We ran r2SCAN+rVV10 on orthorhombic Ba$_{8}$Bi$_{3}$Sb$_{2}$ (Cmmm) and found that its density of electronic states at ε$_{F}$ is 0.22 per eV per atom. We ran r²SCAN on tetragonal AgPd$_{9}$Ti$_{2}$ (P4/mmm) and found that its density of electronic states at ε$_{F}$ is 0.53 per eV per atom.